First-principles data

At the r2SCAN level, monoclinic Li3AgPu2Se6 (space group C2/m, No. 12) shows a total magnetic moment of 0.00 μB per formula unit.

At the PBE level, LiCo2P (space group Fm-3m) shows a magnetic moment of 0.00 μB/formula unit.

According to r2SCAN, tetragonal Mn5FeNi4 (space group P4/m, No. 83) (remark: another spin order may be lower) has a total magnetic moment of 24.64 μB per formula unit.

According to r²SCAN+rVV10, tetragonal NiSe (space group P4_2/m, No. 84) has a magnetic moment of 0.00 μB/formula unit.

According to r2SCAN, monoclinic Li2ZnTiO4 (space group P2_1, No. 4) has a total magnetic moment of 0.00 μB per formula unit.

At the HSE06 level, monoclinic Ga2Se3 (space group C2/m, No. 12) shows a magnetic moment of 0.00 μB/formula unit.

According to PBE+U, monoclinic EuGd2F8 (space group C2/m, No. 12) (remark: another spin order may be lower) has a total magnetic moment of 21.00 μB/formula unit.

At the r²SCANh level, orthorhombic SrZn2O3 (space group Cmc2_1, No. 36) shows a net moment of 0.00 μB/formula unit.

According to r2SCAN, tetragonal NbV3Re4 (space group I4/mmm, No. 139) has a magnetic moment of 0.00 μB/formula unit.

According to r2SCAN, cubic MgPo (space group F-43m, No. 216) has a net moment per formula unit of 0.00 μB.

According to r²SCAN+rVV10, triclinic RuPoBr6 (space group P-1, No. 2) has a magnetic moment of 0.00 μB/formula unit.

At the r2SCAN level, rhombohedral CrMoF6 (space group R-3, No. 148) (remark: other calculations of this phase find no net moment) shows a total magnetic moment of 6.0 μB/formula unit.

At the r2SCAN level, NaPbGdCl6 (space group P-1) shows a magnetic moment of 7.00 μB/formula unit.

At the GAM level, CuMn3Ag2 (space group Pm) (remark: another spin order may be lower) shows a magnetic moment per formula unit of 3.95 μB.

At the r2SCAN level, tetragonal NaAlGe2O6 (space group P-4, No. 81) shows a M_tot per f.u. of 0.00 μ_B.

According to PBEsol, Y3SiSe2 (space group I4/mmm) has a total magnetic moment of 0.00 μB per formula unit.